Calculated properties

We ran r2SCAN+rVV10 with HSE06 band edges on the tin(100)/zirconium silicate (101) interface and found that its electron barrier is 2.52 eV.

We ran r2SCAN+rVV10 with HSE06 band edges on an aluminum(111)/RbSmO2(10-14) Schottky contact, coincidence cell 4 (remark: this method failed a lab check: a barrier's change between two metals on one substrate; 4f levels left out) and found that its electron barrier is 1.35 eV and its hole barrier is 3.54 eV.

When a thorium monotelluride (110)/calcium sulfate (001) Schottky contact is calculated with r2SCAN+rVV10 with HSE06 band edges (remark: this method failed a lab check: a barrier's change between two metals on one substrate), the electron barrier is 2.40 eV and the hole barrier is 5.82 eV.

We ran r2SCAN+rVV10 with HSE06 band edges on the niobium(110)/beryllium aluminate (100) interface and found that its electron barrier is 4.28 eV.